Simulation summary

We ran PBEsol on orthorhombic PtSi (uniaxial strain ε = -1% along [001]) (remark: without LO-TO splitting) and found that its top zone-centre optical mode is 407 cm-1.
When n-type carriers in rhombohedral Au3 Rb3 Sb2 in R-3m, rhombohedral is calculated with r2SCAN+SOC, the maximum PF/τ at 300 K with a Seebeck coefficient of at least 100 μV/K in magnitude is 3.2 ×10¹⁰ W/(m K² s) and the maximum PF/τ at 600 K with a Seebeck coefficient of at least 100 μV/K in magnitude is 30 ×10¹⁰ W/(m K² s).
We ran r²SCAN on VW2MoSi8 in P4/mmm and found that its lattice parameter a is 3.186 Å, its lattice parameter c is 15.60 Å, its crystal density is 7.754 g/cm^3 and its avg. NN distance rNN is 2.561 Å.
When ZrCuSiAs-type LaZnAsO in P4/nmm, tetragonal is calculated with DD-r2SCANH, the median ħω of optical transitions is 4.917 eV.
When A-type Y2O3 (at a pressure of 8 GPa) is calculated with PBEsol, the lowest ω_opt(Γ) (< 0 if imaginary) is 151.0 cm-1, the relative permittivity εr (electronic contribution, averaged over directions) is 4.545, the long-wavelength index of refraction (isotropic average) is 2.132 and the optical anisotropy Δn (ne − no) is -0.036. Experimentally, Y2O3 (Ia-3) at ambient pressure has an electronic permittivity of 3.7 (from n squared) and a refractive index of 1.92 (at 589 nm).
We ran PBEsol on monoclinic La2 Lu1 O6 Sc1 in P21/c, monoclinic and found that its lowest ω_opt(Γ) (< 0 if imaginary) is 79.27 cm-1, its relative permittivity εr (electronic contribution, averaged over directions) is 4.932 and its long-wavelength index of refraction (isotropic average) is 2.221.
We ran r2SCAN+rVV10 on orthorhombic Bi2 Cl8 K1 in Cmmm, orthorhombic and found that its interband contribution to ε2 at 0.5 eV is 0.00, its interband contribution to ε2 at 0.75 eV is 0.00, its interband contribution to ε2 at 1 eV is 0.00, its interband contribution to ε2 at 1.25 eV is 0.01, its interband contribution to ε2 at 1.5 eV is 0.04 and its interband contribution to ε2 at 2 eV is 0.07.
We ran r²SCAN on cubic Mg1 Pd1 Sn1 in F-43m, cubic and found that its stiffness coefficient c11 is 127 GPa, its stiffness coefficient c12 is 66.9 GPa and its stiffness coefficient c44 is 31.3 GPa.
We ran r2SCAN+rVV10 on rhombohedral Al1 Ca2 Pt1 in R3m, rhombohedral and found that its shear modulus G is 7.6 GPa, its modulus of elasticity is 21.2 GPa, its transverse contraction ratio is 0.39, its crystal density is 4.33 g/cm^3, its bulk modulus under hydrostatic loading is 25.4 GPa and its universal anisotropy index (5G_V/GR + KV/KR − 6) is 3.2.
When Co_Ta in fergusonite HoTaO4 in C2/c, monoclinic (growth conditions giving the lowest defect formation energy) is calculated with r2SCAN with HSE06 band edges, the formation energy in the +3 charge state with the Fermi level at the valence band maximum is -0.13 eV, the formation energy in the +1 charge state with the Fermi level at the valence band maximum is 1.62 eV, the formation energy in the 0 charge state with the Fermi level at the valence band maximum is 2.60 eV, the formation energy in the -1 charge state with the Fermi level at the valence band maximum is 3.96 eV and the formation energy in the -2 charge state with the Fermi level at the valence band maximum is 6.37 eV.
When monoclinic Ga2 In1 Pt3 in P21/m, monoclinic is calculated with r²SCAN, the Ga 4s PDOS per atom integrated over occupied states is 1.2, the DOS-weighted average of E − EF over occupied Ga 4s states is -6.97 eV, the Ga 4p PDOS per atom integrated over occupied states is 2.0 and the DOS-weighted average of E − EF over occupied Ga 4p states is -4.28 eV.
We ran r2SCAN+SOC on costibite CoSbS in Pmn21, orthorhombic (remark: The undoped crystal's own electrons and holes change the coefficient by 10 μV/K or more up to 10²⁰ per cm³ at 300 K, up to 10²⁰ at 600 K and up to 10²⁰ at 900 K, and the second set's often at heavier doping and lower temperature too. Those values, of which some even have their sign reversed, hang on the overlap, and on giving electrons and holes the same relaxation time. r2SCAN can close a real gap. HSE06 gives these bands a gap of 0.58 eV) and found that its Seebeck coefficient Sc of the undoped material at 300 K is -5 uV/K, its Seebeck coefficient Sc of the undoped material at 600 K is -11 uV/K and its Seebeck coefficient Sc of the undoped material at 900 K is -19 uV/K.